Calculated properties

r²SCAN+rVV10 gives In1 Se4 Sn1 Zn1 (space group Imma) an absorptive part of the interband relative permittivity at 3 eV of 8.0 and an absorptive part of the interband relative permittivity at 5 eV of 12. r²SCAN+U predicts that Co1 F6 Rb1 Ru1 (space group P-1) has a θCW of -36 K.